| crystal | symmetry | theory | remark | result | measured |
|---|---|---|---|---|---|
| Li5SbS4 | Immm | r²SCAN | - | energy above the convex hull 78 meV/atom; cohesive energy per atom 3.37 eV/atom; crystal density 2.55 g/cm³; formation enthalpy with spin-orbit coupling -1.144 eV/atom | - |
| K<sub>2</sub>CuP<sub>2</sub>O<sub>7</sub> | Pnma | r²SCAN | - | energy above the convex hull 0.0 meV/atom; cohesive energy per atom 4.89 eV/atom; crystal density 2.93 g/cm³ | - |
| rubidium iron oxide (Rb<sub>2</sub>Fe<sub>4</sub>O<sub>7</sub>) | P-31m | r²SCAN+U | - | energy above the convex hull 21 meV/atom; crystal density 5.04 g/cm³ | - |
| Ba4ErRu3O12 | Cm | r²SCAN | 4f levels left out | energy above the convex hull 5 meV/atom; crystal density 6.97 g/cm³; total magnetic moment without the 4f contribution 0.00 μB per formula unit | - |
| Dy3CuGeS7 | P63 | r²SCAN | 4f levels left out | energy above the convex hull 0.0 meV/atom; crystal density 5.78 g/cm³ | density = 5.839 g/cm³ (hexagonal, calculated from X-ray cell) |
| niobium iron bismuth antimonide (Nb<sub>2</sub>Fe<sub>2</sub>BiSb) | Pm | r²SCAN | - | energy above the convex hull 141 meV/atom; cohesive energy per atom 4.55 eV/atom; crystal density 9.73 g/cm³; formation enthalpy with spin-orbit coupling -0.019 eV/atom | - |
| SbTeAt | P3m1 | r²SCAN+rVV10 | - | energy above the convex hull 0.0 meV/atom; crystal density 6.80 g/cm³; formation enthalpy with spin-orbit coupling -0.160 eV/atom | - |
| In<sub>3</sub>O<sub>3</sub>N | R-3m | r²SCAN | - | energy above the convex hull 42 meV/atom; cohesive energy per atom 4.24 eV/atom; crystal density 7.03 g/cm³ | - |
| calcium gold fluoride (CaAuF<sub>4</sub>) | I4/mcm | r²SCAN | - | energy above the convex hull 63 meV/atom; cohesive energy per atom 4.12 eV/atom; crystal density 6.14 g/cm³; formation enthalpy with spin-orbit coupling -2.621 eV/atom | - |
| calcium titanium oxide (CaTi<sub>2</sub>O<sub>4</sub>) | Cmcm | r²SCAN+U | - | energy above the convex hull 0.0 meV/atom; crystal density 4.28 g/cm³ | - |
| manganese metasilicate clinopyroxene | - | r²SCAN+U | - | energy above the convex hull 0.0 meV/atom; crystal density 3.78 g/cm³ | density = 3.819 g/cm³ (primitive clinopyroxene) |
| lithium magnesium osmium hydride (LiMg<sub>2</sub>OsH<sub>7</sub>) | P6<sub>3</sub>/mmc | r²SCAN | - | energy above the convex hull 0.0 meV/atom; cohesive energy per atom 3.09 eV/atom; crystal density 4.12 g/cm³; formation enthalpy with spin-orbit coupling -0.410 eV/atom | - |
| sodium calcium arsenide (NaCaAs) | F-43m | r²SCAN+rVV10 | - | energy above the convex hull 8 meV/atom; cohesive energy per atom 3.18 eV/atom; crystal density 2.80 g/cm³ | - |
| GeSbF<sub>5</sub> | P1 | r²SCAN+rVV10 | - | energy above the convex hull 35 meV/atom; cohesive energy per atom 3.96 eV/atom; crystal density 4.33 g/cm³; formation enthalpy with spin-orbit coupling -2.345 eV/atom | - |
| sodium silver zinc bromide (NaAgZn<sub>2</sub>Br<sub>6</sub>) | C2/c | r²SCAN+rVV10 | - | energy above the convex hull 21 meV/atom; cohesive energy per atom 2.69 eV/atom; crystal density 4.44 g/cm³ | - |
| sodium titanium fluoride (NaTi<sub>3</sub>F<sub>10</sub>) | Fdd2 | r²SCAN+U | - | energy above the convex hull 8 meV/atom; crystal density 2.94 g/cm³ | - |